First-principles data

* MnAu3Zn4 in I4/mmm: r²SCAN absorption of a small sphere in water (400 to 700 nm) 14 μm²/μm³, absorption of a small sphere in water (700 to 1350 nm) 4.8 μm²/μm³
* tetragonal Mg2InAl in I4/mmm: r²SCAN absorption of a small sphere in water (400 to 700 nm) 5.0 μm²/μm³, absorption of a small sphere in water (700 to 1350 nm) 3.0 μm²/μm³
* NdIrSi in P213: r²SCAN absorption of a small sphere in water (400 to 700 nm) 15 μm²/μm³, absorption of a small sphere in water (700 to 1350 nm) 4.1 μm²/μm³
* orthorhombic TaIrCu in Imm2: r²SCAN absorption of a small sphere in water (400 to 700 nm) 10 μm²/μm³, absorption of a small sphere in water (700 to 1350 nm) 4.4 μm²/μm³
* Fe3Ni in P4/mmm: r²SCAN absorption of a small sphere in water (400 to 700 nm) 16 μm²/μm³, absorption of a small sphere in water (700 to 1350 nm) 4.6 μm²/μm³
* Ca2CuZn3Al4 in P-4m2: r²SCAN absorption of a small sphere in water (400 to 700 nm) 17 μm²/μm³, absorption of a small sphere in water (700 to 1350 nm) 6.2 μm²/μm³
* tetragonal Hf2MoGa in P4/mmm: r²SCAN absorption of a small sphere in water (400 to 700 nm) 9.0 μm²/μm³, absorption of a small sphere in water (700 to 1350 nm) 6.1 μm²/μm³
* orthorhombic SrAuAl4 in Cmcm: r²SCAN absorption of a small sphere in water (400 to 700 nm) 12 μm²/μm³, absorption of a small sphere in water (700 to 1350 nm) 4.6 μm²/μm³
* orthorhombic Y3Al2Sn2 in Immm: r²SCAN absorption of a small sphere in water (400 to 700 nm) 14 μm²/μm³, absorption of a small sphere in water (700 to 1350 nm) 5.6 μm²/μm³
* orthorhombic Sr3Ir2Ga9 in Immm: r²SCAN absorption of a small sphere in water (400 to 700 nm) 17 μm²/μm³, absorption of a small sphere in water (700 to 1350 nm) 5.2 μm²/μm³
* NbVCo in Imma: r²SCAN absorption of a small sphere in water (400 to 700 nm) 9.5 μm²/μm³, absorption of a small sphere in water (700 to 1350 nm) 3.3 μm²/μm³
* hexagonal Y3NiPt2Pb3 in P-62m: r²SCAN absorption of a small sphere in water (400 to 700 nm) 13 μm²/μm³, absorption of a small sphere in water (700 to 1350 nm) 4.0 μm²/μm³
* Hf3AlO in Cmcm: r²SCAN absorption of a small sphere in water (400 to 700 nm) 16 μm²/μm³, absorption of a small sphere in water (700 to 1350 nm) 6.8 μm²/μm³
* cubic Sc4RhAl12 in Im-3m: r²SCAN absorption of a small sphere in water (400 to 700 nm) 13 μm²/μm³, absorption of a small sphere in water (700 to 1350 nm) 4.6 μm²/μm³
* LaPd2Sb2 in I4/mmm: r²SCAN absorption of a small sphere in water (400 to 700 nm) 20 μm²/μm³, absorption of a small sphere in water (700 to 1350 nm) 6.4 μm²/μm³
* orthorhombic TaVNi in Imma: r²SCAN absorption of a small sphere in water (400 to 700 nm) 11 μm²/μm³, absorption of a small sphere in water (700 to 1350 nm) 3.8 μm²/μm³
* Pt2AgIn2 in P4/mbm: r²SCAN absorption of a small sphere in water (400 to 700 nm) 20 μm²/μm³, absorption of a small sphere in water (700 to 1350 nm) 5.8 μm²/μm³
* orthorhombic SrNi2In5 in Immm: r²SCAN absorption of a small sphere in water (400 to 700 nm) 15 μm²/μm³, absorption of a small sphere in water (700 to 1350 nm) 4.6 μm²/μm³
* monoclinic In2GaBi in P21/m: r²SCAN+rVV10 absorption of a small sphere in water (400 to 700 nm) 6.8 μm²/μm³, absorption of a small sphere in water (700 to 1350 nm) 1.7 μm²/μm³
* Nb4CoSi in P4/mcc: r²SCAN absorption of a small sphere in water (400 to 700 nm) 10 μm²/μm³, absorption of a small sphere in water (700 to 1350 nm) 3.6 μm²/μm³
* La4AuGaN in Cmcm: r²SCAN absorption of a small sphere in water (400 to 700 nm) 22 μm²/μm³, absorption of a small sphere in water (700 to 1350 nm) 5.7 μm²/μm³
* monoclinic CaLaIrGe2 in C2/m: r²SCAN absorption of a small sphere in water (400 to 700 nm) 16 μm²/μm³, absorption of a small sphere in water (700 to 1350 nm) 6.6 μm²/μm³
* hexagonal Hf3Cu4Sn2 in P-62m: r²SCAN absorption of a small sphere in water (400 to 700 nm) 13 μm²/μm³, absorption of a small sphere in water (700 to 1350 nm) 4.4 μm²/μm³
* orthorhombic Sc2AuZn3 in Pmm2: r²SCAN absorption of a small sphere in water (400 to 700 nm) 24 μm²/μm³, absorption of a small sphere in water (700 to 1350 nm) 6.0 μm²/μm³
* rhombohedral Ta2PtAl3 in R-3m: r²SCAN absorption of a small sphere in water (400 to 700 nm) 14 μm²/μm³, absorption of a small sphere in water (700 to 1350 nm) 4.2 μm²/μm³
* trigonal Sr2AuIn6 in P-3m1: r²SCAN absorption of a small sphere in water (400 to 700 nm) 17 μm²/μm³, absorption of a small sphere in water (700 to 1350 nm) 3.6 μm²/μm³
* rhombohedral Zr4CN3 in R-3m: r²SCAN absorption of a small sphere in water (400 to 700 nm) 46 μm²/μm³, absorption of a small sphere in water (700 to 1350 nm) 1.5 μm²/μm³
* orthorhombic VIr2Pt in Ama2: r²SCAN absorption of a small sphere in water (400 to 700 nm) 5.8 μm²/μm³, absorption of a small sphere in water (700 to 1350 nm) 2.7 μm²/μm³
* hexagonal Sc2MnCo3 in P63/mmc: r²SCAN absorption of a small sphere in water (400 to 700 nm) 15 μm²/μm³, absorption of a small sphere in water (700 to 1350 nm) 4.3 μm²/μm³
* cubic TaNiCuAl in F-43m: r²SCAN absorption of a small sphere in water (400 to 700 nm) 13 μm²/μm³, absorption of a small sphere in water (700 to 1350 nm) 5.9 μm²/μm³
* orthorhombic Sr2Zn5Ga in Cmcm: r²SCAN absorption of a small sphere in water (400 to 700 nm) 23 μm²/μm³, absorption of a small sphere in water (700 to 1350 nm) 4.4 μm²/μm³
* monoclinic Ni3SiB in C2/m: r²SCAN absorption of a small sphere in water (400 to 700 nm) 16 μm²/μm³, absorption of a small sphere in water (700 to 1350 nm) 4.3 μm²/μm³